DFT results

## Ca$_{2}$RhCu$_{3}$ in R$\bar{3}$m, rhombohedral
r2SCAN meta-GGA results
11 component of the elastic stiffness tensor in Voigt notation: 134 GPa
12 component of the elastic stiffness tensor in Voigt notation: 64.6 GPa
13 component of the elastic stiffness tensor in Voigt notation: 64.7 GPa
33 component of the elastic stiffness tensor in Voigt notation: 154 GPa
44 component of the elastic stiffness tensor in Voigt notation: 40.7 GPa
14 component of the elastic stiffness tensor in Voigt notation: 10.2 GPa

## Ta$_{2}$Pt$_{9}$Al in P4/mmm, tetragonal
r2SCAN meta-GGA results
11 component of the elastic stiffness tensor in Voigt notation: 375 GPa
12 component of the elastic stiffness tensor in Voigt notation: 217 GPa
13 component of the elastic stiffness tensor in Voigt notation: 208 GPa
33 component of the elastic stiffness tensor in Voigt notation: 370 GPa
44 component of the elastic stiffness tensor in Voigt notation: 109 GPa
66 component of the elastic stiffness tensor in Voigt notation: 121 GPa

## UCoAs2 in P4/nmm
r2SCAN meta-GGA results
11 component of the elastic stiffness tensor in Voigt notation: 191 GPa
12 component of the elastic stiffness tensor in Voigt notation: 56.6 GPa
13 component of the elastic stiffness tensor in Voigt notation: 72.0 GPa
33 component of the elastic stiffness tensor in Voigt notation: 157 GPa
44 component of the elastic stiffness tensor in Voigt notation: 75.1 GPa
66 component of the elastic stiffness tensor in Voigt notation: 70.0 GPa

## Zr4O5N2 in P1
r2SCAN meta-GGA results
45 component of the elastic stiffness tensor in Voigt notation: -28.3 GPa
46 component of the elastic stiffness tensor in Voigt notation: -0.1 GPa
56 component of the elastic stiffness tensor in Voigt notation: -1.0 GPa

## Nb$_{5}$Ga in Cmmm, orthorhombic
r2SCAN meta-GGA results
44 component of the elastic stiffness tensor in Voigt notation: 57.8 GPa
55 component of the elastic stiffness tensor in Voigt notation: 82.6 GPa
66 component of the elastic stiffness tensor in Voigt notation: 44.1 GPa

## BaY$_{2}$O$_{4}$ in Pnma, orthorhombic
r2SCAN meta-GGA results
11 component of the elastic stiffness tensor in Voigt notation: 191 GPa
12 component of the elastic stiffness tensor in Voigt notation: 70.6 GPa
13 component of the elastic stiffness tensor in Voigt notation: 79.4 GPa
22 component of the elastic stiffness tensor in Voigt notation: 262 GPa
23 component of the elastic stiffness tensor in Voigt notation: 86.1 GPa
33 component of the elastic stiffness tensor in Voigt notation: 205 GPa

## K2NaCa2TiSi7O19(OH) in P-1
r2SCAN meta-GGA results
45 component of the elastic stiffness tensor in Voigt notation: -2.3 GPa
46 component of the elastic stiffness tensor in Voigt notation: 1.0 GPa
56 component of the elastic stiffness tensor in Voigt notation: -6.3 GPa

## CuSO$_{3}$ in C2/m, monoclinic
r²SCAN+rVV10 results
44 component of the elastic stiffness tensor in Voigt notation: 15.9 GPa
55 component of the elastic stiffness tensor in Voigt notation: 13.6 GPa
66 component of the elastic stiffness tensor in Voigt notation: 29.1 GPa
15 component of the elastic stiffness tensor in Voigt notation: 0.0 GPa
25 component of the elastic stiffness tensor in Voigt notation: -5.0 GPa
35 component of the elastic stiffness tensor in Voigt notation: 3.5 GPa